Computed values

formula  symmetry  system  functional  median mean free path of heat-carrying phonons [nm]  median phonon group velocity (heat-carrying modes) [km s⁻¹]  median relaxation time of heat-carrying phonons [ps]
Sm2O2Se  P-3m1  at 300 K  r²SCAN  46  2.4  19
AlInAg2Se4  I-4  at 300 K  r2SCAN+rVV10  4.0  1.2  3.6
AlCo4CuSe8  F-43m  at 300 K  r²SCAN  110  2.7  43
Pd21Ge8  I41/a  at 300 K  r²SCAN  5.0  1.6  3.2
Ag3Pt  Pm-3m  at 300 K  r²SCAN  5.6  1.8  3.3
Ba5As3O12Cl  P63/m  at 300 K  r²SCAN  22  2.2  9.8
Sn2MgO5  Cmcm  at 600 K  r²SCAN  33  3.3  8.3
GaHg2AgS4  I-42m  at 300 K  r²SCAN  3.1  1.1  2.3
AuAlCr4S8  F-43m  at 300 K  r²SCAN  15  2.4  8.8
Sr3P2S8  R-3c  at 300 K  r2SCAN+rVV10  7.6  1.9  3.3
BaBiO(BO3)  C2/m  at 300 K  r²SCAN  14  1.9  6.2
Sn7TiO16  Immm  at 300 K  r²SCAN  73  3.6  20
Au2BaS2  I41/amd  at 300 K  r2SCAN+rVV10  9.2  1.1  8.7
ThAc3Cs3Se8  R-3m  at 300 K  r2SCAN+rVV10  24  1.6  14
AgSr2SbO6  P21/c  at 600 K  r²SCAN  9.6  2.7  3.1
Hf2YF11  Ibam  at 300 K  r²SCAN  3.0  2.4  1.3
Na2Er2B2TeO10  P21/c  at 600 K  r²SCAN  15  2.7  4.2
TiNiCa3O6  R-3c  at 300 K  r2SCAN+U  11  3.7  3.1
Y3Al5S12  Ia-3d  at 600 K  r²SCAN  31  3.2  7.8
GePS  Pnna  at 300 K  r2SCAN+rVV10  70  2.6  24
ZnCa2PN  P21/m  at 300 K  r²SCAN  32  3.2  9.6
AlGaTe2  P-6m2  at 600 K  r2SCAN+rVV10  45  1.8  21
Co2TeO3  C2/c  at 300 K  r2SCAN+U  44  2.5  14
KYSiS4  P21  at 300 K  r²SCAN  14  2.4  5.0